Calculated properties

When NaAuIn3Bi (#63) is calculated with DFT (r2SCAN), the conventional cell volume is 621.8 Å³ and the number of formula units Z is 4.